Compound & Symmetry & Method & Result \\
\hline
tetragonal Cu$_{3}$VO$_{4}$ (copper(I) vanadate) & I-42m & DFT (r2SCAN) & closest V–O contact distance 1.76 Å; closest Cu–O contact distance 2.02 Å \\
orthorhombic RaBe$_{2}$Si$_{2}$O$_{7}$ & Pmn2$_{1}$ & DFT (r2SCAN) & closest Be–O contact distance 1.59 Å; closest Si–O contact distance 1.61 Å; closest Ra–O contact distance 2.84 Å \\
orthorhombic FrNbS$_{3}$ & Pnma & r2SCAN+rVV10 & closest Nb–S contact distance 2.21 Å; closest Fr–S contact distance 3.58 Å \\
orthorhombic Fe$_{4}$Ni$_{3}$Pd & Pmma & DFT (r2SCAN) & nearest-neighbour spacing d(Fe–Fe) 2.45 Å; closest Fe–Ni contact distance 2.52 Å; closest Ni–Pd contact distance 2.57 Å \\
cubic Ca$_{7}$Mg & Fm-3m & DFT (r2SCAN) & nearest-neighbour spacing d(Ca–Ca) 3.85 Å; closest Ca–Mg contact distance 3.85 Å \\
cubic Cu$_{3}$ZrTe$_{4}$ & P-43m & r2SCAN+rVV10 & closest Cu–Te contact distance 2.63 Å; closest Zr–Te contact distance 2.75 Å \\
tetragonal Mg$_{4}$GaSn$_{5}$ & P4/mmm & DFT (r2SCAN) & closest Ga–Sn contact distance 3.11 Å; closest Mg–Sn contact distance 3.16 Å \\
triclinic VTeSe & P-1 & r2SCAN+rVV10 & closest V–Se contact distance 2.42 Å; closest V–Te contact distance 2.67 Å \\